DFT results

crystal; space group; system; method; share of the lattice thermal conductivity that is tunnelling between modes at 300 K by the Boltzmann equation in a learned potential [%]; share of the heat-carrying phonons' scattering that is by four-phonon collisions at 300 K by the Boltzmann equation in a learned potential [%]; free path beyond which half of the heat is carried at 300 K by the Boltzmann equation in a learned potential [nm]
PbPtO3; No. 63; temperature: 300; Boltzmann equation in PET-MAD, on a structure that the potential relaxed and DFT didn't; 1; 7; 35.5